Task: estimate the r2SCAN meta-GGA result for PuWO₆ (R-3).
Answer: sizes of spin moments (with spin-orbit coupling, Pu) 1.80 μB

Task: estimate the r2SCAN meta-GGA result for AmNi₂GeP (I4mm).
Answer: sizes of spin moments (with spin-orbit coupling, Am) 6.02 μB

Q: What does r2SCAN+rVV10 give for NaAg₂IrBr₈ (P-1)?
A: The sizes of spin moments (with spin-orbit coupling, Ag) is 0.16 μB.

Q: What does r2SCAN meta-GGA give for FeCoSb₄ (P2/m)?
A: The sizes of spin moments (with spin-orbit coupling, Fe) is 1.23 μB, the sizes of spin moments (with spin-orbit coupling, Co) is 0.94 μB and the net spin moment (with spin-orbit coupling) is 0.12 μB per formula unit.

Task: estimate the r2SCAN+U result for Na3LiNiTeO6 (C2).
Answer: sizes of spin moments (with spin-orbit coupling, Ni) 1.70 μB

Q: What does r2SCAN meta-GGA give for HfFeAs (P4/nmm)?
A: The sizes of spin moments (with spin-orbit coupling, Fe) is 2.70 μB.

Task: estimate the r2SCAN+rVV10 result for TlAg2PdBr8 (P2/m).
Answer: sizes of spin moments (with spin-orbit coupling, Pd) 0.55 μB and net spin moment (with spin-orbit coupling) 0.96 μB per formula unit

Q: What does r2SCAN meta-GGA give for Pd₆Pt₂Au₃ (P-1)?
A: The sizes of spin moments (with spin-orbit coupling, Pd) is 0.09 μB, the sizes of spin moments (with spin-orbit coupling, Pt) is 0.13 μB and the net spin moment (with spin-orbit coupling) is 0.81 μB per formula unit.

Q: What does r2SCAN meta-GGA give for Ta₅Fe₄P₄ (I4/m)?
A: The sizes of spin moments (with spin-orbit coupling, Fe) is 2.18 μB.

Task: estimate the r2SCAN+rVV10 result for K2PuTiTe4 (P2/m).
Answer: sizes of spin moments (with spin-orbit coupling, Pu) 4.76 μB, sizes of spin moments (with spin-orbit coupling, Ti) 1.03 μB and net spin moment (with spin-orbit coupling) 5.87 μB per formula unit

Task: estimate the r2SCAN meta-GGA result for CoNi₂Pt₆ (P-1).
Answer: sizes of spin moments (with spin-orbit coupling, Co) 2.24 μB, sizes of spin moments (with spin-orbit coupling, Ni) 0.98 μB, sizes of spin moments (with spin-orbit coupling, Pt) 0.33 μB and net spin moment (with spin-orbit coupling) 5.84 μB per formula unit

Task: estimate the r2SCAN meta-GGA result for Y₃Co₂Sn₄ (C2/m).
Answer: sizes of spin moments (with spin-orbit coupling, Co) 1.52 μB

Task: estimate the r2SCAN+rVV10 result for Tl2ReI2Cl4 (C2/m).
Answer: sizes of spin moments (with spin-orbit coupling, Re) 1.73 μB

Task: estimate the r2SCAN meta-GGA result for CuGeTeO₆ (C2/c).
Answer: sizes of spin moments (with spin-orbit coupling, Cu) 0.72 μB

Task: estimate the r2SCAN+rVV10 result for Cs₂MnNp₂Se₆ (C2/m).
Answer: sizes of spin moments (with spin-orbit coupling, Mn) 4.46 μB and sizes of spin moments (with spin-orbit coupling, Np) 2.87 μB

Q: What does r2SCAN+rVV10 give for Zr₃TeBr₇ (P3m1)?
A: The sizes of spin moments (with spin-orbit coupling, Zr) is 0.54 μB.

Task: estimate the r2SCAN meta-GGA result for lithium ytterbium fluoride (LiYbF₄) (I4₁/a).
Answer: sizes of spin moments (with spin-orbit coupling, Yb) 0.89 μB and net spin moment (with spin-orbit coupling) 0.92 μB per formula unit

Q: What does r2SCAN+rVV10 give for Ba₂PdUS₅ (Cmc2₁)?
A: The sizes of spin moments (with spin-orbit coupling, U) is 1.33 μB and the net spin moment (with spin-orbit coupling) is 1.09 μB per formula unit.

Task: estimate the r2SCAN meta-GGA result for CoPt₃ (Imm2).
Answer: sizes of spin moments (with spin-orbit coupling, Co) 2.28 μB, sizes of spin moments (with spin-orbit coupling, Pt) 0.33 μB and net spin moment (with spin-orbit coupling) 3.14 μB per formula unit

Task: estimate the r2SCAN+U result for Pu4ZrO10 (R-3m).
Answer: sizes of spin moments (with spin-orbit coupling, Pu) 3.47 μB

Task: estimate the r2SCAN+U result for CuAm₂(SO₄)₂(TeO₃)₂ (P-1).
Answer: sizes of spin moments (with spin-orbit coupling, Cu) 0.71 μB, sizes of spin moments (with spin-orbit coupling, Am) 5.30 μB and net spin moment (with spin-orbit coupling) 10.69 μB per formula unit

Q: What does r2SCAN meta-GGA give for Fe₂Pt₈In (C2/m)?
A: The sizes of spin moments (with spin-orbit coupling, Fe) is 3.44 μB and the net spin moment (with spin-orbit coupling) is 8.40 μB per formula unit.

Task: estimate the r2SCAN meta-GGA result for UOs₃B₂ (P6/mmm).
Answer: sizes of spin moments (with spin-orbit coupling, U) 1.25 μB

Task: estimate the r2SCAN meta-GGA result for TiFeSn (Pnma).
Answer: sizes of spin moments (with spin-orbit coupling, Ti) 0.48 μB and sizes of spin moments (with spin-orbit coupling, Fe) 2.61 μB

Task: estimate the r2SCAN meta-GGA result for Hf₃Mn₂Si₄ (C2/m).
Answer: sizes of spin moments (with spin-orbit coupling, Mn) 2.47 μB

Task: estimate the r2SCAN+rVV10 result for Ba₂ScSb₂ (Ibam).
Answer: sizes of spin moments (with spin-orbit coupling, Sc) 0.45 μB

Q: What does r2SCAN meta-GGA give for Mn2Pd4GaSb (R-3m)?
A: The sizes of spin moments (with spin-orbit coupling, Mn) is 4.13 μB and the net spin moment (with spin-orbit coupling) is 8.88 μB per formula unit.

Q: What does r2SCAN meta-GGA give for KLiNpF6 (P-31c)?
A: The sizes of spin moments (with spin-orbit coupling, Np) is 2.44 μB and the net spin moment (with spin-orbit coupling) is 2.87 μB per formula unit.